AgBO₂ (silver metaborate) (C2/c, #15) by r2SCAN+rVV10 → conduction-band density-of-states effective mass 0.84 m0, effective density of states for electrons at T = 300 K 1.9e+19 cm^-3, energy difference between the first and second conduction bands 3.92 eV, effective mass of holes 2.2 m0, valence-band density-of-states effective mass 3.5 m0, hole effective density of states (Nv) at 300 K 1.6e+20 cm^-3
C₁₄H₄₀Si₆ (P1̄, #2) by r2SCAN+rVV10 → conduction-band density-of-states effective mass 0.71 m0, effective density of states for electrons at T = 300 K 1.5e+19 cm^-3, energy difference between the first and second conduction bands 0.82 eV, effective mass of holes 4.5 m0, valence-band density-of-states effective mass 6.0 m0, hole effective density of states (Nv) at 300 K 3.7e+20 cm^-3
RbK3As2O5 (Cm) by r2SCAN → conduction-band density-of-states effective mass 1.9 m0, effective density of states for electrons at T = 300 K 6.6e+19 cm^-3, energy difference between the first and second conduction bands 0.40 eV, effective mass of holes 4.8 m0, valence-band density-of-states effective mass 4.2 m0, hole effective density of states (Nv) at 300 K 2.2e+20 cm^-3
Ba3Al10TiO20 (C2/m) by r2SCAN → conduction-band density-of-states effective mass 8.3 m0, effective density of states for electrons at T = 300 K 6e+20 cm^-3, energy difference between the first and second conduction bands 0.19 eV, effective mass of holes 4.6 m0, valence-band density-of-states effective mass 5.2 m0, hole effective density of states (Nv) at 300 K 3e+20 cm^-3
wolframite-type scandium niobate (P2/c, #13) by r2SCAN → conduction-band density-of-states effective mass 2.2 m0, effective density of states for electrons at T = 300 K 8.1e+19 cm^-3, energy difference between the first and second conduction bands 0.10 eV, effective mass of holes 3.2 m0, valence-band density-of-states effective mass 6.6 m0, hole effective density of states (Nv) at 300 K 4.2e+20 cm^-3
SrCa₂F₇ (Cm, #8) by r2SCAN → conduction-band density-of-states effective mass 19 m0, effective density of states for electrons at T = 300 K 2.2e+21 cm^-3, effective mass of holes 9.0 m0, valence-band density-of-states effective mass 9.9 m0, hole effective density of states (Nv) at 300 K 7.8e+20 cm^-3, valence-band separation Ev1 − Ev2 within the VBM spin channel 0.02 eV
In2Ga3P3S3 (Pmm2) by r2SCAN → conduction-band density-of-states effective mass 0.18 m0, effective density of states for electrons at T = 300 K 2e+18 cm^-3, energy difference between the first and second conduction bands 0.27 eV, effective mass of holes 1.3 m0, valence-band density-of-states effective mass 2.7 m0, hole effective density of states (Nv) at 300 K 1.1e+20 cm^-3
LiIn(SeO₄)₂ (C2/m, #12) by r2SCAN → conduction-band density-of-states effective mass 0.52 m0, effective density of states for electrons at T = 300 K 9.5e+18 cm^-3, energy difference between the first and second conduction bands 1.80 eV, effective mass of holes 3.0 m0, valence-band density-of-states effective mass 4.3 m0, hole effective density of states (Nv) at 300 K 2.3e+20 cm^-3